According to r²SCAN, the (011) facet of triclinic bismuth orthoniobate (outermost layer O, subsurface O, O and Nb) has a tensile surface stress τ averaged over in-plane directions of -0.4 N/m.

According to r²SCAN, hexagonal P4 Ru6 Zn1 [P-6m2, #187] has a 400–700 nm absorption cross section per volume of a sphere in water in the small-particle limit of 12 μm²/μm³ and a 700–1350 nm absorption cross section per volume of a sphere in water in the small-particle limit of 4.3 μm²/μm³.

At the MACE-MPA-0 (machine-learned potential) level, tetragonal Hf1 Ru3 Sc2 [P4/mmm, #123] shows a polycrystalline shear modulus in the Voigt-Reuss-Hill approximation of 73.00 GPa, a VRH Young's modulus of 189.2 GPa, a single-crystal elastic constant C11 of 329.6 GPa, a single-crystal elastic constant C12 of 75.58 GPa, a single-crystal elastic constant C13 of 68.10 GPa and a single-crystal elastic constant C33 of 306.3 GPa.

At the optPBE-vdW level, tetragonal Al2 Pt1 Ru1 [P4/mmm, #123] shows a calculated energy gap of 0.00 eV.

At the HISS level, tetragonal Co3 Ge4 Pt1 Zr2 [P-4m2, #115] shows an average DOS within approximately ±0.4 eV of the Fermi level of 0.289 states/eV per atom.

According to r2SCAN + spin-orbit coupling, InS [Pnnm] has an undoped thermopower at 900 K with ∇T along b of -741 μV/K and an undoped c-axis Seebeck coefficient at 900 K of -244 μV/K.

At the CHGNet 0.3.0 (machine-learned potential) level, Ag3CdBi8S15 [Cm] (far pair) shows a pair binding energy (negative = bound) of 0.016 eV.

According to r²SCAN, orthorhombic Fe3 Pd2 Rh1 [Cmmm, #65] has a net magnetization of 1.88 Bohr magnetons per atom.